Computed values

We ran a thermal average over PBEsol's bands (fitted to HSE06's, with spin-orbit coupling) on aluminum telluride (Al2Te3) (space group Cc, #9) (carriers: holes) and found that its hole transport effective mass m*_σ from HSE06 bands is 0.504 m_0.